First-principles data

Crystal	Space group	Theory	Result
In3Ga2N5	R3m	HSE06 hybrid DFT	unit-cell volume (hexagonal axes) 414.3 Å³; number of atoms in the cell 30
Ca₂NiO₃F	P4/nmm, no. 129	r2SCAN+rVV10	unit-cell volume 164.0 Å³; number of formula units Z 2
HgSnSbBi	R3m, no. 160	DFT (PBEsol)	unit-cell volume (hexagonal axes, 12 atoms) 436.3 Å³
La₃SnO₃	C2/m, no. 12	r2SCAN meta-GGA	unit-cell volume (28 atoms) 632.2 Å³
CdTe	P4₂/mnm, no. 136	DFT-LDA	unit-cell volume 274.6 Å³; number of formula units Z 4
Lu₂BiAs	P6₃/mmc, no. 194	r2SCAN meta-GGA	unit-cell volume (8 atoms) 210.2 Å³
YB4	P4/mbm	r2SCAN meta-GGA	unit-cell volume 202.6 Å³; number of atoms in the cell 20; volume per atom 10.13 Å³
Ba₃Ir₂O₉	R3̄c, no. 167	r2SCAN meta-GGA	unit-cell volume (hexagonal axes) 1225 Å³; number of formula units Z 6
SrBiNO₂	I4/mcm, no. 140	DFT (PBEsol)	unit-cell volume (Z = 4) 297.3 Å³
LuZr₂As₃	P3̄m1, no. 164	r2SCAN meta-GGA	unit-cell volume (6 atoms) 126.4 Å³; volume per atom 21.06 Å³
Cu₆TaVTe₈	P4̄m2, no. 115	HSE06 hybrid DFT	unit-cell volume (16 atoms) 430.1 Å³
W4C2SiGe	P-6m2	DFT (PBEsol)	unit-cell volume (8 atoms) 103.3 Å³
Y₂CoC₄	Ibam, no. 72	DFT (PBE)	unit-cell volume 363.2 Å³; number of atoms in the cell 28; volume per atom 12.97 Å³
alpha-GeTe	R3m, no. 160	optB88-vdW	unit-cell volume (hexagonal axes, Z = 3) 177.0 Å³
C₁₀H₁₆N₂O₃Se₄	C2/c, no. 15	r2SCAN+D3(BJ)	unit-cell volume 1554 Å³; number of atoms in the cell 140
Au₈SF₆	R3̄, no. 148	r2SCAN meta-GGA	unit-cell volume (hexagonal axes) 730.5 Å³; number of formula units Z 3
LaAgTiO4	P4/nmm	r2SCAN+U	unit-cell volume (14 atoms) 187.6 Å³
chalcopyrite CuInSe₂	-	r2SCAN+D3(BJ)-ATM	unit-cell volume 388.2 Å³; number of atoms in the cell 16; volume per atom 24.26 Å³
CsCl-type CuZr	-	DFT-LDA	unit-cell volume 32.52 Å³; number of formula units Z 1
Cs₄ZnP₂	R3̄m, no. 166	HSE06 hybrid DFT	unit-cell volume (hexagonal axes) 917.5 Å³; number of formula units Z 3; volume per atom 43.69 Å³
Y₂Fe₃CoGe₄	P4̄m2, no. 115	r2SCAN meta-GGA	unit-cell volume 165.7 Å³; number of formula units Z 1; volume per atom 16.57 Å³
Sr₃CdO₄	R3̄m, no. 166	r2SCAN+rVV10	unit-cell volume (hexagonal axes, 24 atoms) 378.7 Å³; volume per atom 15.78 Å³
PtGe₂	Pnnm, no. 58	PET-MAD-S 1.6 (machine-learned potential)	unit-cell volume 106.9 Å³; number of atoms in the cell 6
Sr4N2HI	R-3m	optB88-vdW	unit-cell volume (hexagonal axes, 24 atoms) 565.6 Å³